Simulation summary

crystal  space group  theory  modulus of the copper nuclear quadrupole coupling e²Qq/h [MHz]  max. NQR freq. (Cu) [MHz]  zz component of the Sc electric-field-gradient tensor in its principal axis system [×10²¹ V/m²]  quadrupole asymmetry parameter for scandium  modulus of the scandium nuclear quadrupole coupling e²Qq/h [MHz]  max. NQR freq. (Sc) [MHz]
KCuScSe3  P21/m  r2SCAN+rVV10  25.4  14.4  1.14  0.64  6.08  1.25